Calculated properties

Ca3Ga2As4 [#15] was studied in PET-OMat-S (machine-learned potential), where its volume equals 24.9 Å³ per atom.
Within r2SCAN+U+rVV10, HoCoFeCl7 [#2] is found to have a volume of 22.8 Å³ per atom.
SnSi7 [#25] was studied in DFT (r2SCAN), where its volume equals 21.7 Å³ per atom.
Within r2SCAN+rVV10, Cs3RbK2H6 [#12] is found to have a volume of 27.1 Å³ per atom.